Calculated properties

With r²SCAN, we obtain for hafnium aluminum carbide (HfAl4C4) (No. 186) a net magnetic moment μ of 0.0 μB per atom. Calculations on scandium tungsten silicide (Sc2W3Si4) (No. 62) with r²SCAN yield a net magnetic moment μ of 0.0 μB per atom. Calculations on GdSeCl (Pmmn) with r2SCAN+rVV10 yield a net magnetic moment μ of 0.0 μB per atom. With r2SCAN+rVV10, we obtain for zirconium selenide (Zr3Se5) (No. 4) a net magnetic moment μ of 0.0 μB per atom.